{"compound": "MoSi2-type OsAl2", "method": "r2SCAN", "phonon entropy Sph(50 K) [J/(mol K)]": 3.3, "phonon entropy Sph(100 K) [J/(mol K)]": 15.3, "phonon entropy Sph(200 K) [J/(mol K)]": 44.4, "phonon entropy Sph(298 K) [J/(mol K)]": 68.1, "phonon entropy Sph(600 K) [J/(mol K)]": 116.1, "phonon entropy Sph(1000 K) [J/(mol K)]": 153.3}
{"compound": "magnesium scandium sulfide (MgSc2S4)", "space_group": "C2/m, monoclinic", "method": "a learned potential, harmonic, at constant volume, without any electrons' part, on a structure that the potential relaxed and DFT didn't", "MLIP harmonic CV(298 K) [J/(mol K)]": 155.4}